DFT results

a-Y₀.₇Hf₀.₃O₁.₆₅/GaN interface by dielectric-dependent PBE0 (remark: a learned potential made the glass) => theoretical gate dielectric bandgap 5.893 eV
a-Y₀.₇P₀.₃O₁.₈/4H-SiC interface by dielectric-dependent PBE0 (remark: a learned potential made the glass) => theoretical gate dielectric bandgap 7.06 eV